First-principles data

BaPb2BrF5 in P4/nmm by r2SCAN => pressure coefficient of the highest-frequency mode 6.9 cm-1/GPa, Gruneisen parameter of the highest phonon mode 0.75, smallest Gruneisen parameter of phonon modes at 50 cm-1 and above 0.18, B0 41 GPa
Sr2Bi2O2Te3 in C2/m by r2SCAN+rVV10 => pressure coefficient of the highest-frequency mode 3.6 cm-1/GPa, Gruneisen parameter of the highest phonon mode 0.26, smallest Gruneisen parameter of phonon modes at 50 cm-1 and above 0.26, B0 36 GPa
Sr2FeCrAsO3 in P4/nmm by r2SCAN (remark: In frozen waves, with the same functional and other k-points, the mode nearest to the one at 133 cm⁻¹ lies at 148, so that frequency is doubtful; In frozen waves, with the same functional and other k-points, the mode nearest to the one at 262 cm⁻¹ lies at 252, so that frequency is doubtful) => pressure coefficient of the highest-frequency mode 3.4 cm-1/GPa, Gruneisen parameter of the highest phonon mode 0.48, smallest Gruneisen parameter of phonon modes at 50 cm-1 and above 0.35, B0 94 GPa
V2C in P-3m1 by r2SCAN => pressure coefficient of the highest-frequency mode 3.0 cm-1/GPa, Gruneisen parameter of the highest phonon mode 1.06, smallest Gruneisen parameter of phonon modes at 50 cm-1 and above 1.06, B0 238 GPa